{"formula": "Mo₂N₃Zr", "sg": "P6̄m2", "case": "on the lattice of ZrNb2N3", "xc": "DFT-PBEsol", "remark": "doubtful", "ρab (phonon-limited, 300 K) [μΩ-cm]": 65.64, "c-axis ρe-ph at 300 K [μΩ-cm]": 510.0, "electron-phonon coupling parameter": 1.329, "mean free path of electrons at 300 K [nm]": 1.775}
{"formula": "AgCd₅", "sg": "P6̄m2", "xc": "DFT-r2SCAN", "ρab (phonon-limited, 300 K) [μΩ-cm]": 7.114, "c-axis ρe-ph at 300 K [μΩ-cm]": 6.746, "electron-phonon coupling parameter": 0.283, "mean free path of electrons at 300 K [nm]": 21.84}
{"formula": "MoV", "sg": "P4/mmm", "case": "3 + 3 superlattice", "xc": "DFT-PBEsol", "ρab (phonon-limited, 300 K) [μΩ-cm]": 8.541, "c-axis ρe-ph at 300 K [μΩ-cm]": 14.48, "electron-phonon coupling parameter": 0.491, "mean free path of electrons at 300 K [nm]": 7.928}
{"formula": "Mg4RhNi", "sg": "P4/mmm", "xc": "DFT-r2SCAN", "ρab (phonon-limited, 300 K) [μΩ-cm]": 7.873, "c-axis ρe-ph at 300 K [μΩ-cm]": 6.180, "electron-phonon coupling parameter": 0.176, "mean free path of electrons at 300 K [nm]": 19.59}